| crystal | space group | method | remark | result |
|---|---|---|---|---|
| AuBr₇Cs₂ | I4/mmm | r²SCAN+rVV10 | - | volume 36 Å^3/atom |
| FPRuSr | P4/nmm | r²SCAN | - | width of the hyperbolic frequency range 0.41 eV; mean interband ε″ (800–2500 nm) 2.5 |
| Au3AgCu2 | P4/mmm | GGA-PBEsol | - | incompressibility 162 GPa |
| CuLiTe | P4/nmm | r²SCAN | - | in-plane electron effective mass m*_ab 0.29 mₑ; electron effective mass along c 0.28 mₑ |
| EuSn | Cmcm | r²SCAN | - | volume dependence of the magnetic moment, ∂ln m/∂ln V -0.01; bulk modulus (K) 39.8 GPa |
| LaBrClF | R3m | r²SCAN+rVV10 | - | valence-band hole effective mass within the ab plane 3.1 mₑ; m_h* (∥ c) 0.71 mₑ |
| AgIn₂Y₃ | P4/mmm | r²SCAN | - | ⟨q_Bader⟩(Y) 1.49 e; ⟨q_Bader⟩(Ag) -1.57 e; ⟨q_Bader⟩(In) -1.46 e |
| Na3Pm2BiTe6 | C2/m | r²SCAN+rVV10 | - | hole effective mass at 10 degrees from the direction perpendicular to the ab plane 0.99 mₑ; hole effective mass m_h* at 10° from [100] 1.2 mₑ; hole effective mass along the b axis 1.5 mₑ |
| CrPd₆V | P4/mmm | r²SCAN | - | density of states at the Fermi level 1.00 per eV per atom |
| AlNTiY₂ | P4/mmm | r²SCAN | - | 2p orbital population per N atom (occupied states) 4.2; centre of gravity of the occupied N 2p states with respect to the Fermi energy -4.21 eV |
| Cd₅SSe₃Te | I4mm | HSE | - | calculated band-gap energy 0.0 eV |
| TaSi₂/Si(111) interface, with S segregation | - | r²SCAN with HSE06 band edges | this method failed its lab check | n-type barrier height 0.35 eV; p-type barrier height 0.77 eV |